Simulation summary

Crystal; Symmetry; Theory; Result
Y2MnPd3Si4; P-4m2; DFT-r2SCAN; "number of electrons in occupied 3p states per Si atom 3.0; silicon 3p band centre (filled states only, Fermi level at zero) -3.62 eV"
PuTlO₄; P2₁/c; r²SCAN+U; "number of electrons in occupied 5f states per Pu atom 4.8; occupied Pu 5f band centre relative to the VBM -1.72 eV; number of electrons in occupied 2p states per O atom 4.4; occupied O 2p band centre relative to the VBM -2.30 eV"